{"compound": "USbSe", "space_group": "P4/nmm", "method": "rVV10", "unit cell volume (Z = 2) [Å³]": 159.1}
{"compound": "Ca4 Pd3 Si1", "space_group": "Pmm2", "method": "r2SCAN", "unit cell volume (8 atoms) [Å³]": 193.2, "volume per atom [Å³]": 24.15}
{"compound": "Cd3 Hg1 Te4", "space_group": "Amm2", "method": "HSE06", "unit cell volume [Å³]": 596.7, "number of formula units Z": 2, "volume per atom [Å³]": 37.29}
{"compound": "Bi1 In1", "space_group": "P6₃/mmc", "method": "LDA", "unit cell volume [Å³]": 118.3, "number of formula units Z": 2}
{"compound": "Ga1 Pd2 Zr1", "space_group": "P6₃/mmc", "method": "LDA", "unit cell volume [Å³]": 130.8, "number of formula units Z": 2, "volume per atom [Å³]": 16.35}
{"compound": "F3 In1", "space_group": "Pm3̄m", "method": "PBE", "unit cell volume (Z = 1) [Å³]": 73.72}
{"compound": "La1 Mg1 Zn1", "space_group": "P6̄2m", "method": "PBEsol", "unit cell volume (Z = 3) [Å³]": 217.8}
{"compound": "Al4 Rh2 Ru1", "space_group": "R3m", "method": "r2SCAN+rVV10", "unit cell volume (hexagonal axes) [Å³]": 300.4, "number of atoms in the cell": 21, "volume per atom [Å³]": 14.30}
{"compound": "As1 Hg1 La1 O1", "space_group": "P4/nmm", "method": "r2SCAN+rVV10", "unit cell volume [Å³]": 163.4, "number of formula units Z": 2, "volume per atom [Å³]": 20.42}
{"compound": "Ge1 O4 Si1", "space_group": "Ima2", "method": "MACE-MPA-0+D3(BJ) (machine-learned potential)", "unit cell volume [Å³]": 496.3, "number of formula units Z": 4}
{"compound": "InAl2F9", "space_group": "P4/mmm", "method": "PET-MAD-S 1.6+D3(BJ) (machine-learned potential)", "unit cell volume (12 atoms) [Å³]": 166.8}
{"compound": "O8 Pb3 Ra2", "space_group": "C2/m", "method": "r2SCAN", "unit cell volume (Z = 2) [Å³]": 480.0}
{"compound": "As1 B1 Ca1 O5", "space_group": "P3₁21", "method": "MACE-MPA-0 (machine-learned potential)", "unit cell volume [Å³]": 288.5, "number of formula units Z": 3}
{"compound": "Cu2 S4 Ta1 Tl1", "space_group": "Ama2", "method": "r2SCAN", "unit cell volume [Å³]": 753.3, "number of formula units Z": 4}
{"compound": "Cd1 Cl2", "space_group": "R3̄m", "method": "vdW-DF3-opt2", "unit cell volume (hexagonal axes, 9 atoms) [Å³]": 221.9}
{"compound": "Ga14 O33 Sr12", "space_group": "P1", "method": "HSE06", "unit cell volume [Å³]": 1009, "number of formula units Z": 1}